Computed values

Formula  Space group  Theory  Remark  Result
Na2TeF6  P312  DFT-LDA  -  conventional cell volume 125.2 Å³; number of formula units Z 1
Sr2CrNbO6  C2/m  GGA-PBEsol  not the ground state  volume of the conventional unit cell 240.0 Å³; number of atoms in the cell 20
CuPt3Au3In3  P3m1  PET-OMat-S (machine-learned potential)  -  unit cell volume 193.9 Å³; number of atoms in the cell 10; volume per atom 19.39 Å³
2H beta-gallium selenide  -  PBE+D3(BJ)  -  unit-cell volume (Z = 4) 197.2 Å³
PtXeF8  P-1  r²SCAN+D4  -  unit cell volume (Z = 2) 304.6 Å³; volume per atom 15.23 Å³
Nb2Ga  P-62m  r²SCAN  -  volume of the unit cell (9 atoms) 155.5 Å³; volume per atom 17.28 Å³
Zr2NbGe2  P4/mbm  r²SCAN  -  unit-cell volume (Z = 2) 185.0 Å³; volume per atom 18.50 Å³
Zr5AuSb3  P63/mcm  r²SCAN  -  volume of the conventional unit cell (Z = 2) 387.7 Å³; volume per atom 21.54 Å³
orthorhombic lanthanum tantalate  -  GGA-PBEsol  -  volume of the unit cell 323.8 Å³; number of atoms in the cell 24; volume per atom 13.49 Å³
WPtRu  P4/nmm  r²SCAN  -  volume of the conventional unit cell 89.34 Å³; number of atoms in the cell 6; volume per atom 14.89 Å³
FeIn2Se3S  R3m  r²SCAN+rVV10  -  cell volume V (hexagonal axes, 21 atoms) 533.8 Å³
CsAlI4  P21/c  HSE  -  cell volume V 1303 Å³; number of atoms in the cell 24
K2HgAs  P6_3/mmc  PET-MAD-S 1.6 (machine-learned potential)  -  cell volume (8 atoms) 251.9 Å³
Sc2Ti2O7  C2/m  GGA-PBEsol  -  unit-cell volume (Z = 2) 284.9 Å³; volume per atom 12.95 Å³
zircon-type ytterbium orthovanadate  -  LAK  -  volume of the unit cell 314.4 Å³; number of atoms in the cell 24; volume per atom 13.10 Å³
LiMnPO5  R32  r²SCAN+U  -  unit cell volume (hexagonal axes) 487.2 Å³; number of atoms in the cell 48
Mn2FePtPd2  P4mm  GGA-PBEsol  not the ground state  unit-cell volume 83.99 Å³; number of atoms in the cell 6; volume per atom 14.00 Å³
K3Li2F6  Fmmm  r²SCAN  -  volume of the unit cell 630.1 Å³; number of atoms in the cell 44
La3SiI5  P-1  r²SCAN  -  cell volume 766.5 Å³; number of formula units Z 2
Hg5ZnS2Te4  P3m1  Stillinger-Weber (force field)  -  unit cell volume (12 atoms) 355.6 Å³
TaRhCo2  P4/mmm  SevenNet-0 (machine-learned potential)  -  volume of the conventional unit cell (Z = 1) 52.48 Å³
Rb9Sc8O16  Pmm2  r²SCAN+rVV10  -  volume of the unit cell 595.3 Å³; number of formula units Z 1
InGa4Al  C2/m  r²SCAN  -  unit cell volume (12 atoms) 239.8 Å³
sodium monouranate  P2/m  r²SCAN+rVV10  -  unit cell volume (77 atoms) 1148 Å³; volume per atom 14.91 Å³